Calculated properties

[r2SCAN+rVV10] AlTeBr (No. 186): E_exfol = 13.5 meV/Å²
[r2SCAN] L12 LuAl3 (No. 221): volume per atom = 18.0 Å^3/atom
[PBEsol+SOC] antifluorite Na2S (Fm-3m): theoretical minimum direct energy gap = 2.397 eV
[PBEsol] GaBNP (P3m1): theoretical VBM–CBM gap = 0.44 eV